Computed values

Compound; Space group; Functional; Relative contribution of phonon coherences to the lattice thermal conductivity at 300 K (BTE, r2SCAN+U) [%]; Mean phonon Γ/ω (r2SCAN+U, 300 K) [%]
BiMnAlO5; Pbam; Boltzmann equation in r²SCAN+U; 14.72; 2.1